Compound & Symmetry & System & Method & Remark & Result \\
\hline
rhombohedral La$_2$PTe(10$\bar{1}$7) surface & R$\bar{3}$m & - & r²SCAN & - & work function 3.15 eV \\
rhombohedral SbI$_3$(10$\bar{1}$1) covered by AlB2-type YSi$_2$(10$\bar{1}$1) & - & - & r²SCAN+rVV10 & this method failed a lab check: work of separation & work of separation 0.50 J/m² \\
orthorhombic Mn$_2$FeGe$_3$ & Cmmm & - & r²SCAN & - & interband ε2 (0.5 eV) 26; interband ε2 (0.75 eV) 22; interband ε2 (1 eV) 19; interband ε2 (1.25 eV) 18; interband ε2 (1.5 eV) 18; interband ε2 (2 eV) 23 \\
andalusite (Al$_2$SiO$_5$) & - & - & r²SCAN & - & vibrational free energy (50 K) 98 meV/atom; vibrational free energy (100 K) 97 meV/atom; vibrational free energy (200 K) 93 meV/atom; vibrational free energy (298 K) 84 meV/atom; vibrational free energy (600 K) 26 meV/atom; vibrational free energy (1000 K) -101 meV/atom \\
anti-Ruddlesden-Popper Ca$_4$P$_2$O(001) covered by cubic Ca(100) & - & - & r²SCAN+rVV10 & - & shortest distance across 2.96 Å; interface dipole 0.901 eV \\
tetragonal CaLa$_2$Ag$_3$(103) surface & P4/mmm & top layer CaLa$_2$Ag$_3$, then CaLa$_2$Ag$_3$ & r²SCAN & - & tensile surface stress averaged over directions 0.9 N/m \\
rhombohedral AgTaO$_3$ & R$\bar{3}$c & - & r²SCAN & - & mean Bader basin volume (Ag) 16.4 Å³; mean Bader basin volume (Ta) 8.8 Å³; mean Bader basin volume (O) 11.8 Å³ \\
Zr2Cu2In & Cmmm & - & r²SCAN & - & electrons per atom (filled shells, In 5p) 2.5; band centre from the Fermi level (filled shells, In 5p) -2.55 eV \\
cubic Ni$_{21}$Sb$_2$P$_6$ & Fm$\bar{3}$m & - & r²SCAN & - & calculated band gap 0.00 eV \\
La5NiZn2 & Pbam & - & r²SCAN & - & permittivity at 633 nm (ε1) -5.9; permittivity at 633 nm (ε2) 21 \\
triclinic C$_{14}$H$_{12}$F$_{12}$I$_2$N$_2$ & P$\bar{1}$ & - & HISS & doubtful & hole mass (harmonic mean over directions) 6.358 m_e \\
orthorhombic CeTi$_2$O$_5$ & Pmmn & - & HSE06 & - & calculated band gap 1.91 eV \\